Formula & Symmetry & System & Functional & Result & expt. \\
\hline
Co1 Rh1 & Pm3̄m & - & r2SCAN meta-GGA & density 10.38 g/cm³; cohesive energy 5.09 eV/atom; states at Fermi level 0.62 per eV per atom & - \\
F5 Mn1 Na2 & P1̄ & - & r2SCAN+U+rVV10 & volume 12.5 Å³/atom & - \\
Mg3CuAl3Si2 & P-62m & - & r2SCAN meta-GGA & phonon-limited resistivity at 300 K along the best direction in r2SCAN 18.13 μΩ cm; ratio of the highest to the lowest resistivity by direction in r2SCAN 1.15; phonon-limited resistivity at 77 K by Ziman's formula in r2SCAN 2.00 μΩ cm; rise of the phonon-limited resistivity with temperature at 300 K 0.40 % per K; Drude lifetime of the electrons at 300 K in r2SCAN 12.4 fs; plasma energy in r2SCAN 4.46 eV & - \\
InB3N4 & P-43m & - & rev-vdW-DF2 & formation energy -0.32 eV/atom & - \\
LiF (lithium fluoride) & Fm3̄m & +1% biaxial strain in the (111) plane & WC & theoretical band gap 8.60 eV & unstrained LiF (Fm-3m): band gap = 13.6 eV (direct) \\
Na₃AsS₃ (trisodium trithioarsenite) & P2₁3 & - & r2SCAN meta-GGA & density 2.57 g/cm³; energy above competing phases -56 meV/atom; cohesive energy 3.16 eV/atom & density = 2.47 g/cm³ \\
BiNpTe & I4/mmm & - & r2SCAN+rVV10 & formation energy -1.01 eV/atom & - \\
Ca4U2O9 & P-3c1 & - & r2SCAN meta-GGA & magnetic moment 0.00 μB/atom & - \\
Nd2 Zn17 & R3̄m & - & r2SCAN meta-GGA & density 7.70 g/cm³; energy above competing phases -7 meV/atom; states at Fermi level 0.20 per eV per atom & - \\
Be1 H2 Rh2 & I4/mmm & - & PBEsol, harmonic & top of the phonon spectrum by PBEsol 1191 cm⁻¹; most imaginary phonon (negative, or 0 if there is none) by PBEsol 0 cm⁻¹; lowest optical phonon at Γ (negative if imaginary) by PBEsol 98 cm⁻¹; mean frequency of H's phonons by PBEsol 969 cm⁻¹; root-mean-square displacement of H along one axis at 298 K by PBEsol 0.144 Å; root-mean-square displacement of H along one axis at 0 K by PBEsol 0.1341 Å & - \\
Cu2 O7 P1 V1 & Cm & - & r2SCAN meta-GGA & lead of parallel spins over the best other order -9 meV per magnetic atom & - \\
ZnO & F-43m & -1.2% uniaxial strain along [110] & PBEsol on HSE06 bands with spin–orbit coupling & electron mobility at 300 K (mean over directions) 311.3 cm²/(V s); electron mobility at 300 K (along the stress) 305.9 cm²/(V s); electron mobility at 300 K (across the stress, on average) 313.9 cm²/(V s) & ZnO (P63mc): electron mobility = 190 cm²/(V s) (single crystal, 9e+16 carriers per cm³, 298 K, Hall mobility, n-type, van der Pauw) \\